First-principles data

Mn₂FePtNi₄Pd₄ (space group No. 1); GGA-PBEsol (remark: another spin order may be lower); net magnetic moment: 14.46 μB per formula unit
ZnWN₂ (space group No. 186); HSE06+D3; magnetic moment: 0.00 μB/formula unit
Tl₅MnO₄ (space group No. 31); PBE+U (remark: another spin order may be lower); net moment m per formula unit: 4.0 Bohr magnetons
CsScS₂ (space group No. 15); HSE; total magnetic moment: 0.00 μB per formula unit
LiCr₂Mo₃O₁₂ (space group No. 2); r2SCAN+U; magnetic moment: 0.00 μB per formula unit
MnCoGe (space group No. 62); LDA; net magnetic moment: 3.54 μB per formula unit
magnesium zirconium trioxide (MgZrO₃) (space group No. 161); PBE0; total magnetic moment: 0.00 μB/formula unit
AsOCl3 (space group P21/m); r2SCAN+D4; magnetic moment: 0.00 μB per formula unit